{"compound": "La₂ThS₅", "space_group": "Pnma, no. 62", "method": "r²SCAN", "K/μ": 1.86, "longitudinal speed of sound [km/s]": 4.64, "transverse acoustic velocity [km/s]": 2.60, "average sound velocity [km/s]": 2.89, "ΘD [K]": 297, "κL,min [W/mK]": 0.65}
{"compound": "K₂S₂", "space_group": "P6̄2m, no. 189", "method": "r2SCAN+rVV10", "K/μ": 2.03, "longitudinal speed of sound [km/s]": 4.31, "transverse acoustic velocity [km/s]": 2.35, "average sound velocity [km/s]": 2.62, "ΘD [K]": 252, "κL,min [W/mK]": 0.52}
{"compound": "PbS2", "space_group": "Pa-3", "method": "r2SCAN+rVV10", "K/μ": 5.73, "longitudinal speed of sound [km/s]": 3.30, "transverse acoustic velocity [km/s]": 1.24, "average sound velocity [km/s]": 1.41, "ΘD [K]": 139, "κL,min [W/mK]": 0.36}
{"compound": "BaSr₂SnS₄", "space_group": "Imma, no. 74", "method": "r2SCAN+rVV10", "K/μ": 1.79, "longitudinal speed of sound [km/s]": 4.75, "transverse acoustic velocity [km/s]": 2.69, "average sound velocity [km/s]": 2.99, "ΘD [K]": 293, "κL,min [W/mK]": 0.61}
{"compound": "BaAl2S4", "space_group": "I422", "method": "r2SCAN+rVV10", "K/μ": 1.67, "longitudinal speed of sound [km/s]": 4.82, "transverse acoustic velocity [km/s]": 2.78, "average sound velocity [km/s]": 3.09, "ΘD [K]": 313, "κL,min [W/mK]": 0.67}
{"compound": "Y2OsB6", "space_group": "Pbam", "method": "r²SCAN", "remark": "metallic, and in good metals electrons carry most of the heat", "K/μ": 1.08, "longitudinal speed of sound [km/s]": 8.02, "transverse acoustic velocity [km/s]": 5.16, "average sound velocity [km/s]": 5.67, "ΘD [K]": 765, "κL,min [W/mK]": 2.1}
{"compound": "ErZnAsO", "space_group": "P4/nmm, no. 129", "method": "r²SCAN", "K/μ": 2.17, "longitudinal speed of sound [km/s]": 4.19, "transverse acoustic velocity [km/s]": 2.24, "average sound velocity [km/s]": 2.50, "ΘD [K]": 291, "κL,min [W/mK]": 0.74}
{"compound": "CuAsS", "space_group": "R-3m", "method": "r2SCAN+rVV10", "remark": "metallic, and in good metals electrons carry most of the heat", "K/μ": 2.14, "longitudinal speed of sound [km/s]": 3.84, "transverse acoustic velocity [km/s]": 2.06, "average sound velocity [km/s]": 2.30, "ΘD [K]": 258, "κL,min [W/mK]": 0.63}
{"compound": "Ag3Zn2", "space_group": "I4/mmm", "method": "r²SCAN", "remark": "metallic, and in good metals electrons carry most of the heat", "K/μ": 4.63, "longitudinal speed of sound [km/s]": 3.78, "transverse acoustic velocity [km/s]": 1.55, "average sound velocity [km/s]": 1.75, "ΘD [K]": 208, "κL,min [W/mK]": 0.61}
{"compound": "Mg(H₂SO₄)₂(HSO₄)₂", "space_group": "P2₁/c, no. 14", "method": "r2SCAN+rVV10", "K/μ": 1.43, "longitudinal speed of sound [km/s]": 4.37, "transverse acoustic velocity [km/s]": 2.63, "average sound velocity [km/s]": 2.91, "ΘD [K]": 394, "κL,min [W/mK]": 1.1}
{"compound": "PdAg₆Au", "space_group": "P6̄m2, no. 187", "method": "r²SCAN", "remark": "metallic, and in good metals electrons carry most of the heat", "K/μ": 3.43, "longitudinal speed of sound [km/s]": 3.76, "transverse acoustic velocity [km/s]": 1.72, "average sound velocity [km/s]": 1.94, "ΘD [K]": 225, "κL,min [W/mK]": 0.61}
{"compound": "Ca3MoO6", "space_group": "P21/c", "method": "r²SCAN", "K/μ": 1.93, "longitudinal speed of sound [km/s]": 7.37, "transverse acoustic velocity [km/s]": 4.08, "average sound velocity [km/s]": 4.54, "ΘD [K]": 578, "κL,min [W/mK]": 1.6}
{"compound": "Cs6Ho21S34Cl", "space_group": "C2/m", "method": "r2SCAN+rVV10", "K/μ": 1.72, "longitudinal speed of sound [km/s]": 4.04, "transverse acoustic velocity [km/s]": 2.31, "average sound velocity [km/s]": 2.57, "ΘD [K]": 255, "κL,min [W/mK]": 0.54}
{"compound": "LaInTe₂", "space_group": "Amm2, no. 38", "method": "r2SCAN+rVV10", "K/μ": 1.62, "longitudinal speed of sound [km/s]": 3.73, "transverse acoustic velocity [km/s]": 2.17, "average sound velocity [km/s]": 2.41, "ΘD [K]": 228, "κL,min [W/mK]": 0.45}
{"compound": "Zr₃Ir₂PdZnAl₂", "space_group": "Amm2, no. 38", "method": "r²SCAN", "remark": "metallic, and in good metals electrons carry most of the heat", "K/μ": 2.77, "longitudinal speed of sound [km/s]": 5.06, "transverse acoustic velocity [km/s]": 2.50, "average sound velocity [km/s]": 2.80, "ΘD [K]": 323, "κL,min [W/mK]": 0.84}
{"compound": "ScCu4Ga", "space_group": "F-43m", "method": "r²SCAN", "remark": "metallic, and in good metals electrons carry most of the heat", "K/μ": 2.10, "longitudinal speed of sound [km/s]": 5.39, "transverse acoustic velocity [km/s]": 2.91, "average sound velocity [km/s]": 3.25, "ΘD [K]": 405, "κL,min [W/mK]": 1.1}
{"compound": "Ti6PtBi", "space_group": "Pm-3", "method": "r²SCAN", "remark": "metallic, and in good metals electrons carry most of the heat", "K/μ": 1.90, "longitudinal speed of sound [km/s]": 5.24, "transverse acoustic velocity [km/s]": 2.91, "average sound velocity [km/s]": 3.24, "ΘD [K]": 375, "κL,min [W/mK]": 0.93}
{"compound": "Y₂WO₆", "space_group": "P2₁2₁2₁, no. 19", "method": "r²SCAN", "K/μ": 2.22, "longitudinal speed of sound [km/s]": 6.04, "transverse acoustic velocity [km/s]": 3.20, "average sound velocity [km/s]": 3.58, "ΘD [K]": 453, "κL,min [W/mK]": 1.3}
{"compound": "CoFe₅(PO₄)₆", "space_group": "R3, no. 146", "method": "r2SCAN+U", "K/μ": 2.85, "longitudinal speed of sound [km/s]": 8.01, "transverse acoustic velocity [km/s]": 3.92, "average sound velocity [km/s]": 4.40, "ΘD [K]": 575, "κL,min [W/mK]": 1.7}
{"compound": "MnNi5Zn2", "space_group": "I4/mmm", "method": "r²SCAN", "remark": "metallic, and in good metals electrons carry most of the heat", "K/μ": 2.27, "longitudinal speed of sound [km/s]": 5.64, "transverse acoustic velocity [km/s]": 2.97, "average sound velocity [km/s]": 3.32, "ΘD [K]": 439, "κL,min [W/mK]": 1.3}
{"compound": "pyrochlore Ca₂Ru₂O₇", "method": "r²SCAN", "K/μ": 1.77, "longitudinal speed of sound [km/s]": 7.72, "transverse acoustic velocity [km/s]": 4.39, "average sound velocity [km/s]": 4.88, "ΘD [K]": 633, "κL,min [W/mK]": 1.7}
{"compound": "Hf₂AsTe₂", "space_group": "R3̄m, no. 166", "method": "r2SCAN+rVV10", "remark": "metallic, and in good metals electrons carry most of the heat", "K/μ": 1.53, "longitudinal speed of sound [km/s]": 3.02, "transverse acoustic velocity [km/s]": 1.79, "average sound velocity [km/s]": 1.98, "ΘD [K]": 199, "κL,min [W/mK]": 0.42}
{"compound": "MnCu₂Al₃", "space_group": "P4/mmm, no. 123", "method": "r²SCAN", "remark": "metallic, and in good metals electrons carry most of the heat", "K/μ": 2.00, "longitudinal speed of sound [km/s]": 6.19, "transverse acoustic velocity [km/s]": 3.39, "average sound velocity [km/s]": 3.78, "ΘD [K]": 477, "κL,min [W/mK]": 1.3}
{"compound": "LaNi₂Al", "space_group": "R3̄m, no. 166", "method": "r²SCAN", "remark": "metallic, and in good metals electrons carry most of the heat", "K/μ": 2.77, "longitudinal speed of sound [km/s]": 4.51, "transverse acoustic velocity [km/s]": 2.23, "average sound velocity [km/s]": 2.50, "ΘD [K]": 282, "κL,min [W/mK]": 0.71}
{"compound": "SrPb₂Sb₂", "space_group": "R3̄m, no. 166", "method": "r2SCAN+rVV10", "K/μ": 1.63, "longitudinal speed of sound [km/s]": 2.95, "transverse acoustic velocity [km/s]": 1.71, "average sound velocity [km/s]": 1.90, "ΘD [K]": 174, "κL,min [W/mK]": 0.33}
{"compound": "Pd₂IrSe₆", "space_group": "C2/m, no. 12", "method": "r2SCAN+rVV10", "remark": "metallic, and in good metals electrons carry most of the heat", "K/μ": 2.07, "longitudinal speed of sound [km/s]": 3.64, "transverse acoustic velocity [km/s]": 1.97, "average sound velocity [km/s]": 2.20, "ΘD [K]": 241, "κL,min [W/mK]": 0.57}
{"compound": "Se₂S", "space_group": "C2, no. 5", "method": "r2SCAN+rVV10", "K/μ": 1.89, "longitudinal speed of sound [km/s]": 2.84, "transverse acoustic velocity [km/s]": 1.58, "average sound velocity [km/s]": 1.76, "ΘD [K]": 177, "κL,min [W/mK]": 0.38}
{"compound": "Ta₂NiAl", "space_group": "P4mm, no. 99", "method": "r²SCAN", "remark": "metallic, and in good metals electrons carry most of the heat", "K/μ": 3.01, "longitudinal speed of sound [km/s]": 4.76, "transverse acoustic velocity [km/s]": 2.28, "average sound velocity [km/s]": 2.57, "ΘD [K]": 309, "κL,min [W/mK]": 0.85}
{"compound": "Gd₂WO₆", "space_group": "P2₁2₁2₁, no. 19", "method": "r²SCAN", "K/μ": 2.32, "longitudinal speed of sound [km/s]": 5.24, "transverse acoustic velocity [km/s]": 2.74, "average sound velocity [km/s]": 3.07, "ΘD [K]": 384, "κL,min [W/mK]": 1.1}
{"compound": "SrSe₂", "space_group": "Pnma, no. 62", "method": "r2SCAN+rVV10", "K/μ": 1.57, "longitudinal speed of sound [km/s]": 4.29, "transverse acoustic velocity [km/s]": 2.52, "average sound velocity [km/s]": 2.80, "ΘD [K]": 281, "κL,min [W/mK]": 0.59}
{"compound": "ordered Sr₀.₅Ca₁.₅Pd", "space_group": "C2/m, no. 12", "method": "r2SCAN+rVV10", "remark": "metallic, and in good metals electrons carry most of the heat", "K/μ": 2.02, "longitudinal speed of sound [km/s]": 3.54, "transverse acoustic velocity [km/s]": 1.93, "average sound velocity [km/s]": 2.15, "ΘD [K]": 203, "κL,min [W/mK]": 0.41}
{"compound": "YPtSn", "space_group": "Pnma, no. 62", "method": "r²SCAN", "remark": "metallic, and in good metals electrons carry most of the heat", "K/μ": 2.56, "longitudinal speed of sound [km/s]": 4.20, "transverse acoustic velocity [km/s]": 2.13, "average sound velocity [km/s]": 2.39, "ΘD [K]": 254, "κL,min [W/mK]": 0.60}